First-principles data

Crystal	Space group	Functional	Remark	Net magnetic moment [μB per formula unit]
Ni2PtMn	#65	LAK	not the ground state	5.63
Ti2AlMg2Lu3O12	#142	r2SCAN meta-GGA	-	0.00
PtCo2TlO6	#149	r2SCAN meta-GGA	-	0.00
Y4GeS3	#65	r2SCAN meta-GGA	-	0.00